DFT results

ordered AlP0.4As0.2Sb0.4 (11-20) (space group R3m), 4.1 Å thick film; r2SCAN; calculated smallest valence-to-conduction band gap at the same k-point 2.140 eV
RbAu2In2 (space group C2/m); r2SCAN; dNN(Au–In) 2.80 Å; dNN(Rb–Au) 3.35 Å